{"compound": "C1 Si2 Y6", "space_group": "P2_1/c", "method": "r2SCAN", "average Y Bader charge [e]": 1.26, "average Si Bader charge [e]": -2.56, "average C Bader charge [e]": -2.41}
{"compound": "Mg6 S4 Se1 Te1", "space_group": "Cm", "method": "r2SCAN", "remark": "doubtful", "direction-averaged hole mass mh (harmonic mean) [m₀]": 0.576}
{"compound": "O6 Sn1 Sr1 Te1", "space_group": "P312", "method": "WC", "mean atomic volume [Å³/atom]": 15}
{"compound": "CaAg/c-BN (110) interface", "method": "r2SCAN with HSE06 band edges", "remark": "this method failed its lab check", "n-type SBH [eV]": 1.87, "p-type SBH [eV]": 3.91}
{"compound": "Sb4 Sc3 Zr1", "space_group": "Cmmm", "method": "r2SCAN+rVV10", "real dielectric function ε1(633 nm)": 9.8, "imaginary dielectric function ε2(633 nm)": 15}
{"compound": "AgGa2AsSe2", "space_group": "I-4m2", "system": "electrons", "method": "HSE06 + SOC", "max. power factor/τ (Seebeck magnitude ≥ 100 μV/K, T = 900 K) [×10¹⁰ W/(m K² s)]": 6.2}
{"compound": "Ta1 Zn2", "space_group": "P6_3/mmc", "system": "Ta 4f XPS peak, reference: tantalum, in space group 229", "method": "r2SCAN", "binding energy EB (EF = 0) [eV]": 22.19, "core-level shift [eV]": 0.59, "core-level shift excluding final-state screening [eV]": 0.60, "final-state contribution to the core-level shift [eV]": -0.01}
{"compound": "ScNbO4", "space_group": "Cmcm", "system": "element: O", "method": "r2SCAN", "average O 1s screening shift [eV]": 1.32}
{"compound": "GaSe", "space_group": "C2/m", "method": "r2SCAN+rVV10", "elastic modulus c11 [GPa]": 105, "elastic modulus c12 [GPa]": 17.2, "elastic modulus c13 [GPa]": 27.1, "elastic modulus c22 [GPa]": 97.1, "elastic modulus c23 [GPa]": 10.9, "elastic modulus c33 [GPa]": 14.7}
{"compound": "Hf3Ti2S5Se5", "space_group": "Cm", "system": "-2% biaxial strain in the (010) plane", "method": "r2SCAN+D3(BJ)", "mean atomic volume [Å³/atom]": 22}
{"compound": "Mg2 Rh1 Sn1", "space_group": "P6_3/mmc", "system": "Pd atom occupying a Rh lattice site (PdRh), substituted fraction x = 1/8", "method": "r2SCAN+rVV10", "average DOS within approximately ±0.4 eV of the Fermi level [states/eV per atom]": 0.327}
{"compound": "Cu3 Si5 Sr2", "space_group": "Ibam", "method": "r2SCAN", "g(EF) [per eV per atom]": 0.22}
{"compound": "Cu1 Fe3 O16 P4", "space_group": "Pm", "method": "HSE06", "theoretical electronic band gap [eV]": 1.4}
{"compound": "Ga2 Pd6 Pt1", "space_group": "Fmmm", "method": "r2SCAN", "CIE 1976 lightness": 82, "colour parameter a*": 2, "color parameter b*": 5, "C*": 5}
{"compound": "Cd3 Ge1 I8", "space_group": "R-3m", "method": "rVV10", "frequency of the lowest Γ-point optical mode (negative values denote imaginary frequencies) [cm-1]": 33.56}
{"compound": "O8 Ti1 V3", "space_group": "Cc", "method": "HSE06", "theoretical electronic band gap [eV]": 1.9}
{"compound": "Sr6Sn2NH", "space_group": "Fm-3m", "system": "(111) surface", "method": "r2SCAN", "surface ionisation energy [eV]": 3.0}
{"compound": "Ca3 P1 S3 Sc1", "space_group": "P4/mmm", "method": "r2SCAN", "crystal density [g/cm³]": 2.77, "decomposition energy ΔEd (compound minus competing phases) [meV/atom]": 77, "cohesive energy of the solid [eV per atom]": 5.01}
{"compound": "Ag1 In1 S5 Zn3", "space_group": "P1", "method": "GW (G0W0 from r2SCAN)", "theoretical minimum direct band gap [eV]": 2.60, "renormalisation factor Z at the valence-band maximum": 0.77, "quasiparticle residue at the bottom of the conduction band": 0.80, "theoretical band gap with SOC [eV]": 2.60, "theoretical smallest same-k valence-to-conduction gap with SOC [eV]": 2.60}
{"compound": "Zn2FeRh3O8", "space_group": "R-3m", "method": "HSE06", "largest absolute integrated magnetization in any Fe atomic sphere [Bohr magnetons]": 4.06}
{"compound": "Al1 Mn1 O5 Si1", "space_group": "Pnnm", "method": "r2SCAN+U", "Si rms displacement from equilibrium along a, ⟨u_a²⟩^(1/2), at 298 K [angstrom]": 0.060, "√⟨u_b²⟩ of Si at 298 K [angstrom]": 0.056, "r.m.s. amplitude of thermal vibration of Si along the c-axis at T = 298 K [angstrom]": 0.058, "O rms displacement from equilibrium along a, ⟨u_a²⟩^(1/2), at 298 K [angstrom]": 0.078, "√⟨u_b²⟩ of O at 298 K [angstrom]": 0.072, "r.m.s. amplitude of thermal vibration of O along the c-axis at T = 298 K [angstrom]": 0.073}
{"compound": "Sb1 Te2", "space_group": "C2/m", "method": "r2SCAN", "average Sb-site bond length (5 nearest neighbors) [angstrom]": 3.038}
{"compound": "Na3LiMn2O6", "space_group": "C2/m", "method": "r2SCAN + SOC", "MAE/V [MJ/m³]": 0.16, "E_MCA [meV per magnetic atom]": 0.060}
{"compound": "Fe1 Mo4 O15 Sr5", "space_group": "P1", "method": "r2SCAN+U", "elastic modulus c24 [GPa]": -2.5, "elastic modulus c25 [GPa]": 0.7, "elastic modulus c26 [GPa]": -1.9, "elastic modulus c34 [GPa]": 9.0, "elastic modulus c35 [GPa]": 1.4, "elastic modulus c36 [GPa]": -0.8}